First-principles data

## LiSb$_{3}$O$_{4}$I$_{2}$ (P1, no. 1)
r²SCAN results
theoretical density: 5.39 g/cm3
energy above the lowest-energy combination of other phases: 34 meV atom⁻¹
E$_{coh}$: 3.54 eV atom⁻¹